Simulation summary

Cs2CrAs2 (Ibam) by r2SCAN+rVV10 → unit cell volume 705.6 Å³, number of atoms in the cell 20
Cd2ZnSe3 (I-4m2) by vdW-DF3-opt1 → unit-cell volume 311.6 Å³, number of formula units Z 2, volume per atom 25.97 Å³
WTa2VC3 (R3m) by BEEF-vdW → unit-cell volume (hexagonal axes, 21 atoms) 242.1 Å³
MnGa4 (Im-3m) by DFT (PBE) → cell volume 175.4 Å³, number of formula units Z 2
LuBiO2I2 (P4mm) by DFT-LDA → unit cell volume (6 atoms) 134.5 Å³
In4GaAsP4 (Imm2) by DFT (PBEsol) → volume of the unit cell 495.9 Å³, number of formula units Z 2, volume per atom 24.80 Å³
Sr2CuAgF8 (Fmmm) by SevenNet-l3i5 (machine-learned potential) → unit cell volume 740.6 Å³, number of formula units Z 4
KO3Br (R3m) by DFT (PBEsol) → unit cell volume (hexagonal axes, Z = 3) 251.6 Å³
CeAu4Zn2 (I4/mmm) by MACE-MPA-0 (machine-learned potential) → volume of the conventional unit cell 268.3 Å³, number of formula units Z 2, volume per atom 19.16 Å³
N2H8AtCl (F-43m) by MS1 → unit cell volume (Z = 4) 595.4 Å³
Ba4Zr3TiO12 (P4/mmm) by rigid-ion Morse (force field) → cell volume V (20 atoms) 286.4 Å³
Fe13Ga3 (Amm2) by r2SCAN meta-GGA → volume of the unit cell 387.5 Å³, number of atoms in the cell 32, volume per atom 12.11 Å³
TiMo3Se8 (P-6m2) by vdW-DF-cx → unit cell volume (12 atoms) 243.5 Å³
C13H22O3 (P21) by r2SCAN+rVV10 → cell volume V 556.3 Å³, number of atoms in the cell 76, volume per atom 7.320 Å³
Ce3HfO8 (P4/mmm) by r2SCAN meta-GGA → volume of the conventional unit cell (Z = 1) 152.5 Å³, volume per atom 12.71 Å³
K5AlO4 (Pca2_1) by r2SCAN meta-GGA → cell volume V (Z = 4) 732.4 Å³